First-principles data

Experimentally, EuS (Fm-3m) has a = 5.968 Å (fcc, 298 K).
Q: What does r2SCANh give for rocksalt EuS?
A: The lattice constant a is 5.933 Å.

Q: What does rVV10 give for C3H5AuClN (P21/m)?
A: The bulk modulus is 13 GPa.

Task: estimate the r2SCAN+rVV10 result for C15H12N4O (P-1).
Answer: electron effective mass 13.00 m_e

Q: What does PBEsol give for Si13C (Imm2) (at 15 GPa)?
A: The calculated band gap is 0.00 eV.

Experiment gives Li2O (Fm-3m) a band gap of 8.0 eV (single crystal).
Task: estimate the DD-r2SCANH result for Li2O (Fm-3m).
Answer: calculated band gap 8.83 eV

Task: estimate the r2SCAN result for GeRuSiO6 (P21).
Answer: magnetic moment 0.01 μB/atom

Task: estimate the PBEsol+DMFT result for a Rh-on-Ag substitution in chalcopyrite AgInS2 (12.5% Rh).
Answer: largest lasting moment of a d shell in the paramagnet 1.535 μB and largest instantaneous moment of a d shell 1.736 μB

Task: estimate the LDA result for Sb substituting for Rh in Nb3Rh (Pm-3n) (1 in 8).
Answer: density of states within about 0.4 eV of the Fermi level 0.916 states/eV per atom

Q: What does HSE06 give for Hf5Fe4Ga (P4/mmm)?
A: The calculated band gap is 0.00 eV.

Q: What does r2SCAN+rVV10 with HSE06 band edges give for the orthorhombic SrGd2O4 (001)/tetragonal ZrO2 (100) heterojunction (remark: 4f levels left out)?
A: The valence offset (film less substrate) is 1.31 eV and the conduction offset (film less substrate) is 0.71 eV.

Q: What does r2SCAN+rVV10 give for BiMnSn2Te5 (P21)?
A: The quadrupole coupling size (Mn) is 13.6 MHz and the highest NQR line (Mn) is 3.89 MHz.

Task: estimate the r2SCAN+rVV10 result for Cu2Sb (C2/m).
Answer: interband ε2 (3 eV) 10 and interband ε2 (5 eV) 7.4

Task: estimate the r2SCAN result for Sc4As3Te (Cmmm).
Answer: plasma frequency 3.59 eV, rms Fermi velocity 6.35 ×10⁵ m/s, resistivity times mean free path 24.4 ×10⁻¹⁶ Ω m², lowest plasma frequency 3.43 eV, highest plasma frequency 3.78 eV and resistivity times mean free path along best axis 22.5 ×10⁻¹⁶ Ω m²

Task: estimate the HISS result for Sc3SiTeSe (Imm2).
Answer: volume 22.0 Å³/atom

Task: estimate the HSE06 result for CuPdSe (C2/m).
Answer: calculated band gap 0.00 eV

Q: What does r2SCAN+rVV10 give for KLiUSe3 (P21/m)?
A: The states at the Fermi level per eV per atom of its element (U 6d) is 0.14, the states at the Fermi level per eV per atom of its element (U 5f) is 2.19 and the states at the Fermi level per eV per atom of its element (Se 4p) is 0.053.